When SnCuYS3 (P21/m) is calculated with r²SCAN, the gap slope with pressure is -13.0 meV/GPa, the calculated gap slope with log volume is 0.56 eV, the calculated least direct gap slope with log volume is -1.01 eV and the hydrostatic bulk modulus is 43.3 GPa.
We ran r²SCAN+U on Ti23MgO40 (Cm) and found that its gap slope with pressure is -18.0 meV/GPa, its calculated gap slope with log volume is 3.21 eV, its log moment slope with log volume is 0.43 and its hydrostatic bulk modulus is 178 GPa.
When V2Bi4O11 (P1) is calculated with r²SCAN, the gap slope with pressure is -70.2 meV/GPa, the calculated gap slope with log volume is 1.85 eV and the hydrostatic bulk modulus is 26.3 GPa.
We ran r²SCAN+rVV10 on FeTiTe3 (P21/m) and found that its gap slope with pressure is -76.4 meV/GPa, its calculated gap slope with log volume is 1.81 eV, its calculated least direct gap slope with log volume is 1.57 eV, its log moment slope with log volume is 0.39 and its hydrostatic bulk modulus is 23.7 GPa.
When CoBaF5 (C2/m) is calculated with r²SCAN+U, the gap slope with pressure is 3.7 meV/GPa, the calculated gap slope with log volume is -0.21 eV, the calculated least direct gap slope with log volume is -0.28 eV, the log moment slope with log volume is 0.02 and the hydrostatic bulk modulus is 58.3 GPa.